Calculated properties

Formula, Space group, Method, Result, experiment
ZrSeS, "P6₃mc, hexagonal", hybrid DFT (HSE06), calculated band gap 1.40 eV, "ZrSeS (P-3m1): band gap = 1.46 eV (single crystal, n-type, approximate)"
ZnGeSe₂, "P3m1, trigonal", r2SCAN+rVV10 and r2SCAN, largest longitudinal e 1.12 C/m²; largest longitudinal d 17.4 pC/N; largest shear d 24.4 pC/N; size of hydrostatic d 13.1 pC/N; largest longitudinal g 114 mV m/N; largest thickness coupling k2 11.5 %, -